Calculations on Co2PtMn [Pmmm, No. 47] with r²SCAN (remark: not the ground state; doubtful: it relaxed to a cell whose proportions differ from the given one's by over 8%) yield a unit cell volume of 52.44 Å³, a number of atoms in the cell of 4 and a volume per atom of 13.11 Å³.

With r²SCAN, we obtain for RbLuTe2 [R-3m, No. 166] a cell volume (hexagonal axes, 12 atoms) of 435.3 Å³ and a volume per atom of 36.27 Å³.

Calculations on YAuGe [P6_3mc, No. 186] with revPBE yield a volume of the conventional unit cell of 129.8 Å³, a number of formula units Z of 2 and a volume per atom of 21.64 Å³.

Calculations on Fe2AlSi2 [P-3m1, No. 164] with OFR2 yield a cell volume V (5 atoms) of 60.99 Å³ and a volume per atom of 12.20 Å³.

With PET-MAD-S 1.6 (machine-learned potential), we obtain for Na3PS4 [Pmn21] a unit cell volume of 411.7 Å³ and a number of formula units Z of 2.

Calculations on FePt [Pm-3m, No. 221] with PBE (remark: not the ground state) yield a volume of the conventional unit cell (Z = 1) of 28.69 Å³ and a volume per atom of 14.35 Å³.

Calculations on HoCuS2 [Pnma, No. 62] with MACE-MPA-0 (machine-learned potential) (remark: not the ground state) yield a volume of the unit cell of 331.4 Å³ and a number of atoms in the cell of 16.

Calculations on LaYMgO4 [P2_1/m, No. 11] with r²SCAN yield a unit cell volume of 390.6 Å³ and a number of formula units Z of 4.

With MACE-MPA-0 (machine-learned potential), we obtain for HfW [R-3m] a conventional cell volume (hexagonal axes) of 112.6 Å³ and a number of formula units Z of 3.

With SevenNet-0 (machine-learned potential), we obtain for Nb2Hf2C3 [I4/mmm] a cell volume V (14 atoms) of 189.0 Å³.

With r²SCAN, we obtain for Y2CuGe3 [Fmmm, No. 69] a volume of the conventional unit cell of 952.3 Å³ and a number of atoms in the cell of 48.

Calculations on CsRhAuAs [P4/nmm, No. 129] with r²SCAN yield a cell volume V (8 atoms) of 212.2 Å³.

Calculations on Sr4RhTaO8 [C2/m, No. 12] with PBE yield a volume of the conventional unit cell of 410.0 Å³ and a number of atoms in the cell of 28.

Calculations on CoRhPt4 [Cmmm, No. 65] with MACE-MPA-0 (machine-learned potential) yield a unit cell volume (Z = 2) of 177.2 Å³.

With r²SCAN, we obtain for Nd6UO12 [R-3, No. 148] a conventional cell volume (hexagonal axes) of 901.7 Å³, a number of atoms in the cell of 57 and a volume per atom of 15.82 Å³.

Calculations on La2Pd4Al3 [Cmce, No. 64] with r²SCAN yield a unit cell volume (36 atoms) of 694.4 Å³.

With PET-MAD-S 1.6 (machine-learned potential), we obtain for MoP2 [C2/m, No. 12] a cell volume of 176.9 Å³ and a number of atoms in the cell of 12.

With PET-MAD-S 1.6 (machine-learned potential), we obtain for Mg2CdHgSeTe3 [Pm, No. 6] a cell volume (8 atoms) of 262.3 Å³ and a volume per atom of 32.78 Å³.

With optB88-vdW, we obtain for Cd2Mg2S3Te [P3m1] a conventional cell volume of 215.8 Å³ and a number of formula units Z of 1.

Calculations on Ca2AlGaAs2O2 [Cm, No. 8] with r²SCAN yield a cell volume V (32 atoms) of 598.3 Å³ and a volume per atom of 18.70 Å³.

With BLYP, we obtain for YScO3 [P6_3/mmc, No. 194] a conventional cell volume (Z = 2) of 141.6 Å³.

Calculations on PdCu7 [Cmmm, No. 65] with r²SCAN yield a conventional cell volume (Z = 2) of 190.7 Å³.

Calculations on RbKLi2S2 [P4mm, No. 99] with PET-OMat-S+D3(BJ) (machine-learned potential) yield a volume of the unit cell of 129.9 Å³ and a number of atoms in the cell of 6.

With r²SCAN, we obtain for BeCd2STe2 [Cm, No. 8] a cell volume of 326.6 Å³ and a number of atoms in the cell of 12.

Calculations on Mn3FeAl4 [P4/mmm, No. 123] with PBEsol yield a volume of the conventional unit cell (8 atoms) of 97.69 Å³ and a volume per atom of 12.21 Å³.

Calculations on YbAu4 [I4/m] with r²SCAN+rVV10 yield a volume of the conventional unit cell (Z = 2) of 186.3 Å³.

With HSE06, we obtain for Cd2Zn2TeS3 [Cm, No. 8] a unit cell volume of 396.5 Å³, a number of formula units Z of 2 and a volume per atom of 24.78 Å³.

With PBE, we obtain for vacancy-ordered double perovskite Rb2SnCl6 a cell volume of 1117 Å³ and a number of atoms in the cell of 36.

Calculations on Sc6AlGaSi4 [C2/m, No. 12] with r²SCAN yield a volume of the unit cell of 448.4 Å³ and a number of atoms in the cell of 24.

Calculations on In3Sn [C2/m] with WC yield a conventional cell volume of 210.9 Å³ and a number of formula units Z of 2.

Calculations on SrSiH8 [P-31c, No. 163] with PBE yield a cell volume of 196.6 Å³ and a number of formula units Z of 2.

With HSE06, we obtain for Pt3Se4 [C2/m] a conventional cell volume of 280.7 Å³ and a number of formula units Z of 2.